{"formula": "L12 Pt3Sc(110)", "sg": "Pm-3m", "case": "outermost layer ScPt, subsurface 2 Pt", "xc": "r2SCAN meta-GGA", "electron work function [eV]": 3.63}
{"formula": "Au9BaSr2", "sg": "R-3m", "xc": "r2SCAN meta-GGA", "N(EF) with SOC [per eV per atom]": 0.44}